Tl₂TmYSe₄ (P2/m)
functional: r²SCAN+rVV10
cell volume (8 atoms): 224.9 Å³

CoNi₂Zn (Pmmm)
functional: r2SCAN
unit cell volume (Z = 1): 44.72 Å³